Calculated properties

At the r²SCAN level, AgPtF$_{6}$ in C2/c shows a unit cell volume of 441.3 Å³ and a number of formula units Z of 4.